Computed values

- Ti2Ta2Pt (I4/mmm): r2SCAN density of states at the Fermi level 0.81 per eV per atom
- monoclinic MnSbTe<sub>4</sub> (C2/m): r2SCAN+rVV10 average Bader volume of Mn 12.9 Å3, average Bader volume of Sb 24.4 Å3, average Bader volume of Te 34.2 Å3
- hexagonal CsKBa<sub>2</sub>Sb<sub>2</sub> (P-6m2), m/n superlattice, m = 2, n = 2: HSEsol volume per atom 39 Å³ per atom
- NdTe (Fm-3m): r2SCAN+rVV10 slope of ω(P) for the highest-energy phonon 4.6 cm-1/GPa, mode gamma of the highest-energy phonon 2.00, smallest Gruneisen parameter of phonon modes at 50 cm-1 and above 2.0, K 65 GPa